Computed values

According to r2SCAN+rVV10, Na2B2O5 in C2, #5 has a density of 2.99 g/cm³ and a cohesive energy of 5.33 eV/atom.
According to r2SCAN+U, V3Cs4F10 in C2/m, #12 has a density of 4.57 g/cm³ and an energy above competing phases of 4 meV/atom.
At the r²SCAN level, Rb3Ag3Sb2 in R-3m shows a density of 5.02 g/cm³, an energy above competing phases of -30 meV/atom and a cohesive energy of 2.41 eV/atom.
At the r2SCAN+U level, MnV4O5 in Immm shows a density of 5.47 g/cm³ and an energy above competing phases of 33 meV/atom.
According to r2SCAN+U, NbCrO4 in I41md, #109 has a density of 5.31 g/cm³.
According to r2SCAN+U, Cr5Na3O8 in P63/mmc, #194 has a density of 4.52 g/cm³, an energy above competing phases of 32 meV/atom and a states at Fermi level of 0.02 per eV per atom.
In the lab, VInO4 (phase not stated) shows a density of 4.61 g/cm³ (crystalline phase). At the r2SCAN+U level, VInO4 in Cmcm, #63 shows a density of 4.69 g/cm³.
According to r²SCAN, PdCoGe2 in Pmc21, #26 has a density of 8.88 g/cm³, an energy above competing phases of 10 meV/atom, a cohesive energy of 4.40 eV/atom and a states at Fermi level of 0.15 per eV per atom.
At the r²SCAN level, Zn4NiCa5 in P-1, #2 shows a density of 3.42 g/cm³, an energy above competing phases of 11 meV/atom, a cohesive energy of 2.31 eV/atom and a states at Fermi level of 0.69 per eV per atom.
According to r2SCAN+rVV10, ZnTl2F8 in C2/m, #12 has a density of 7.28 g/cm³, an energy above competing phases of 26 meV/atom and a cohesive energy of 3.41 eV/atom.
In the lab, AlLiH4 (P21/c) shows a cohesive energy of 1472.7 kJ/mol (298 K). In the lab, AlLiH4 (monoclinic, P21/c) shows a density of 0.9 g/cm³. At the r²SCAN level, AlLiH4 in Cc, #9 shows a density of 0.67 g/cm³, an energy above competing phases of 43 meV/atom and a cohesive energy of 2.59 eV/atom.
When Be5Pd (phase not stated) is measured, the density is 4.67 g/cm³ (X-ray density). According to r2SCAN+rVV10, Be5Pd in F-43m, #216 has a density of 4.73 g/cm³, a cohesive energy of 4.29 eV/atom and a states at Fermi level of 0.153 per eV per atom.
As measured, Hf (hcp, P63/mmc) has a density of 13.29 g/cm³ (293 K). At the PBEsol level, Hf in P6/mmm shows a density of 13.86 g/cm³, a mean distance to the nearest neighbour of 2.914 Å, a lattice constant a of 4.919 Å, a lattice constant c of 3.061 Å and a mean distance from the Hf site to its first shell of neighbours of 3.134 Å.
According to r²SCAN, RaTe in Fm-3m, #225 (spin-paired calculation) has a density of 6.13 g/cm³ and a cohesive energy of 3.87 eV/atom.
In experiments on HfF4 (C2/c), the cohesive energy is 5.97 eV per atom (heats of formation). In experiments on HfF4 (monoclinic, C2/c), the density is 7.13 g/cm³. According to r2SCAN+rVV10, HfF4 in C2/m, #12 has a density of 6.81 g/cm³ and a cohesive energy of 6.00 eV/atom.
According to r²SCAN, RbAu2TaSe4 in P2 has a density of 6.35 g/cm³ and a cohesive energy of 3.93 eV/atom.
According to r²SCAN, In12Ir5 in P4/mmm, #123 has a density of 10.27 g/cm³, a cohesive energy of 4.04 eV/atom and a states at Fermi level of 0.47 per eV per atom.
According to rev-vdW-DF2, Bi4SnTe7 in P-3m1 has a density of 7.43 g/cm³.
At the r²SCAN level, InIrGd in P-62m, #189 shows a density of 11.92 g/cm³, a cohesive energy of 5.28 eV/atom and a states at Fermi level of 0.65 per eV per atom.
According to r²SCAN, Ir2RuB2 in R3m, #160 (spin-paired calculation) has a density of 15.08 g/cm³, a cohesive energy of 6.81 eV/atom and a states at Fermi level of 0.56 per eV per atom.
According to r²SCAN, Pt3Zn2O8 in P2/m, #10 has a density of 9.20 g/cm³, an energy above competing phases of 67 meV/atom and a cohesive energy of 4.17 eV/atom.
According to r2SCAN+rVV10, AlSeBr7 in R3m has a density of 3.47 g/cm³, an energy above competing phases of 39 meV/atom and a cohesive energy of 2.49 eV/atom.
At the PBEsol level, GaAlScN3 in P3m1, #156 shows a density of 5.266 g/cm³, a mean distance to the nearest neighbour of 2.106 Å, a lattice constant a of 3.023 Å, a lattice constant c of 7.320 Å and a mean distance from the Al site to its 6 nearest neighbours of 2.080 Å.
At the r²SCAN level, HgInC2O6 in R-3, #148 shows a density of 5.53 g/cm³, an energy above competing phases of 57 meV/atom and a cohesive energy of 4.80 eV/atom.